Calculated properties

compound  space group  theory  remark  result  experiment
Cs2SrCu2Cl6  C2/m  r2SCAN+rVV10  -  energy above hull 48 meV/atom; cohesive energy 3.65 eV/atom; density 3.51 g/cm³  -
tetragonal Cd2ULaSb2O2  P4mm, No. 99  r2SCAN  -  energy above hull 94 meV/atom; cohesive energy 4.50 eV/atom; density 8.09 g/cm³; formation energy with spin-orbit coupling -1.672 eV/atom  -
Tl4TeIF  P21/m  r2SCAN+rVV10  -  energy above hull 32 meV/atom; cohesive energy 2.91 eV/atom; density 8.06 g/cm³; formation energy with spin-orbit coupling -0.794 eV/atom  -
rhombohedral CsCaN3O6  R3, No. 146  r2SCAN  -  energy above hull 108 meV/atom; cohesive energy 4.21 eV/atom; density 3.06 g/cm³  -
rhombohedral ErPm3Tl4S8  R-3m, No. 166  r2SCAN+rVV10  4f levels left out  energy above hull 4 meV/atom; density 6.51 g/cm³; formation energy with spin-orbit coupling -1.667 eV/atom  -
monoclinic ZrNaRbO3  C2/c, No. 15  r2SCAN  -  energy above hull 26 meV/atom; cohesive energy 5.38 eV/atom; density 4.08 g/cm³  -
tetragonal Ga9Rb2Cs  I-4m2, No. 119  r2SCAN  -  energy above hull 4 meV/atom; cohesive energy 2.53 eV/atom; density 5.13 g/cm³  -
monoclinic Mn8O13F3  Pm, No. 6  r2SCAN+U  -  energy above hull 32 meV/atom; density 4.86 g/cm³  -
orthorhombic SnPt2RhBa8  Cmmm, No. 65  r2SCAN  -  energy above hull 91 meV/atom; cohesive energy 3.55 eV/atom; density 5.11 g/cm³; formation energy with spin-orbit coupling -0.494 eV/atom  -
monoclinic TaBiO4  C2/c, No. 15  r2SCAN  -  energy above hull 147 meV/atom; cohesive energy 5.88 eV/atom; density 7.98 g/cm³; formation energy with spin-orbit coupling -2.189 eV/atom  TaBiO4 (phase not stated): density 9.149 g/cm³ (from XRD lattice parameters)
monoclinic TiCsPo2  C2/c, No. 15  r2SCAN+rVV10  -  energy above hull 0.0 meV/atom; cohesive energy 3.48 eV/atom; density 5.82 g/cm³; formation energy with spin-orbit coupling -0.746 eV/atom  -
tetragonal W3CuY4Ba8O24  I4/mmm, No. 139  r2SCAN  -  energy above hull 23 meV/atom; cohesive energy 6.28 eV/atom; density 6.80 g/cm³; formation energy with spin-orbit coupling -3.060 eV/atom  -
rhombohedral LaLi2KCl6  R3, No. 146  r2SCAN+rVV10  -  energy above hull 73 meV/atom; cohesive energy 4.03 eV/atom; density 2.79 g/cm³  -
orthorhombic TlCs3Te4  Immm, No. 71  r2SCAN+rVV10  -  energy above hull 91 meV/atom; cohesive energy 2.65 eV/atom; density 4.62 g/cm³; formation energy with spin-orbit coupling -0.804 eV/atom  -
Na3Li2SbO5  C2/m  r2SCAN  -  energy above hull 49 meV/atom; cohesive energy 3.92 eV/atom; density 3.65 g/cm³; formation energy with spin-orbit coupling -1.818 eV/atom  -
orthorhombic BiAg2Rb4Sb  Amm2, No. 38  r2SCAN+rVV10  -  energy above hull 0.0 meV/atom; cohesive energy 2.30 eV/atom; density 4.90 g/cm³; formation energy with spin-orbit coupling -0.420 eV/atom  -